r²SCAN predicts that Cu2In3Si2 in C2/m, monoclinic has a cell volume V (14 atoms) of 264.4 Å³.
PBE+U gives LiBiCrO4 in P4322 a cell volume V (Z = 4) of 366.8 Å³.
r²SCAN+rVV10 gives CsAsS3 in Immm, orthorhombic a cell volume V (20 atoms) of 604.4 Å³.
MACE-MPA-0 (machine-learned potential) gives IrCo3Si4 in Pm, monoclinic a cell volume V of 99.24 Å³ and a number of atoms in the cell of 8.
AM05 gives ScZr2AgCu2Al3 in Amm2, orthorhombic a cell volume V (Z = 2) of 305.3 Å³.
OFR2 gives ZrZnCu4 in F-43m, cubic a cell volume V (Z = 4) of 321.0 Å³.
LDA gives AuCdSb in F-43m, cubic a cell volume V (12 atoms) of 277.6 Å³.
PET-OMat-S (machine-learned potential) predicts that Co5Al6 in Immm has a cell volume V (22 atoms) of 273.9 Å³ and a volume per atom of 12.45 Å³.